{"compound": "NiFeW₂Si₂", "space_group": "Cmcm", "method": "DFT-r2SCAN", "cell volume [Å³]": 292.1, "number of formula units Z": 4}
{"compound": "rutile-type tungsten dioxide", "method": "DFT-PBE", "unit cell volume (6 atoms) [Å³]": 67.43, "volume per atom [Å³]": 11.24}
{"compound": "aluminum nitride", "method": "DFT-PBEsol", "unit cell volume (Z = 2) [Å³]": 41.84}
{"compound": "PaO₂F", "space_group": "Pnma", "method": "DFT-r2SCAN", "unit cell volume (16 atoms) [Å³]": 196.5, "volume per atom [Å³]": 12.28}
{"compound": "NASICON-type RbZr₂As₃O₁₂", "method": "DFT-r2SCAN", "volume of the unit cell (hexagonal axes) [Å³]": 1783, "number of atoms in the cell": 108}
{"compound": "IrRuLaAsP", "space_group": "Imm2", "method": "DFT-r2SCAN", "unit-cell volume (Z = 2) [Å³]": 187.3}
{"compound": "V₅Rb₃O₁₄", "space_group": "P31m", "method": "DFT-r2SCAN", "unit cell volume (Z = 1) [Å³]": 348.5, "volume per atom [Å³]": 15.84}
{"compound": "Al₅In", "space_group": "P4/mmm", "method": "BEEF-vdW", "unit cell volume (6 atoms) [Å³]": 109.3}